Cs2Ni2Mo3O12 (P213) / r2SCAN+U / elastic constant (C11): 99.1 GPa / elastic constant (C12): 25.2 GPa / elastic constant (C44): 29.3 GPa